Compound, Space group, Case, Functional, Remark, Result
Ba₂Gd(BO₃)₂Cl, "P2₁/m, No. 11", "(001) surface, top layer Ba, then Cl", DFT-r2SCAN, -, mean tensile surface stress (τ_11 + τ_22)/2 0.7 N/m
MgPb3SnTe5, R3m, -, DFT (LDA), -, hole conductivity effective mass (directional harmonic mean) 0.095 m_0
LaHBrCl, "R3m, No. 160", -, DFT-HSE06, -, calculated E_g^dir 5.23 eV; calculated band gap in the presence of spin-orbit coupling 5.14 eV
Y3MgAu4, R-3m, -, DFT-r2SCAN, -, bare intraband plasma frequency ħω_p 4.46 eV; minimum Drude plasma frequency over polarization directions 4.20 eV; lowest plasmon energy 12.23 eV; quasi-static Q_LSPR (−ε_1/ε_2) at 633 nm 0.92; α_s (opaque sample) 34 %; VLT (10 nm film) 48 %
Tl₃Mn₂HfSe₆, "C2/m, No. 12", -, r²SCAN+rVV10, -, avg. Bader vol. (Tl) 28.0 Å³; avg. Bader vol. (Mn) 12.2 Å³; avg. Bader vol. (Hf) 13.4 Å³; avg. Bader vol. (Se) 28.9 Å³
MoTiCSi, R3m, -, DFT-PBEsol, -, atomic volume 12.8 Å³/atom
Sr₂Pd₃, "Immm, No. 71", -, PET-OMat-S (machine-learned potential), -, frequency of the lowest Γ-point optical mode (negative values denote imaginary frequencies) 74.38 cm^-1
Sr₂AgGa₄Ge₃, "P4̄m2, No. 115", -, DFT-r2SCAN, -, minimum gallium–germanium bond distance d_min 2.54 Å; minimum silver–gallium bond distance d_min 2.65 Å; minimum strontium–silver bond distance d_min 3.43 Å
Mg₄P₆ON₁₂, "I4̄3m, No. 217", -, DFT-r2SCAN, -, atomic volume 11.5 Å³/atom
ScPtZn, "Cmcm, No. 63", -, DFT-r2SCAN, "metallic, and in good metals electrons carry most of the heat", electronic part of the thermal conductivity at 300 K derived from the electrical resistivity via the W–F law 51 W m⁻¹ K⁻¹; ratio of bulk to shear moduli (K/G) 2.50; longitudinal sound velocity 4.55 km s⁻¹; transverse acoustic velocity 2.32 km s⁻¹; average elastic wave velocity v_m 2.60 km s⁻¹; Debye temperature 301 K; minimum phonon thermal conductivity 0.77 W m⁻¹ K⁻¹
Ag12InAu3, Im-3m, -, PET-OMat-S (machine-learned potential), -, incompressibility 97 GPa
brannerite-type MgV₂O₆, -, -, DFT-r2SCAN, -, strongest IR peak position 536 cm^-1; intensity of the strongest IR band 4757 km/mol; total infrared absorption intensity 10932 km/mol; wavenumber of the highest-lying longitudinal polar phonon 1014 cm^-1
CsIn₇S₉, "Pmmn, No. 59", temperature: 600 K, r²SCAN+rVV10, -, lattice thermal conductivity 0.66 W m⁻¹ K⁻¹; isotopically pure κ_ph 0.66 W m⁻¹ K⁻¹; κ_ph with boundary scattering for 100 nm grains 0.61 W m⁻¹ K⁻¹; lattice contribution to the thermal diffusivity 0.42 mm²/s; isochoric heat capacity per unit volume 1.58 MJ/(m³ K); specific-heat-weighted anharmonic phonon linewidth in percent of frequency 7.2
Sc₂CuAgSn₂S₆, "Cm, No. 8", uniaxial [100] strain of -1%, PET-OMAD-S (machine-learned potential), -, E_strained − E_unstrained 0.292 meV per atom; tension-positive uniaxial stress -0.455 GPa
ZnIn₂Se₂S₂, "C2, No. 5", -, r²SCAN+rVV10 and r²SCAN, -, second-order elastic constant C46 0.1 GPa
ScIn₂S₄, "Imma, No. 74", -, DFT (LDA), -, electronic DOS in a window of about ±0.4 eV centered on the Fermi energy 0.399 states/eV per atom